Calculated properties

| Crystal | Functional | Calculated energy band gap [eV] | experiment |
|---|---|---|---|
| A15 Ta$_{3}$Si | PW91 | 0.00 | band gap = 0 eV (A15, a metal, no gap) |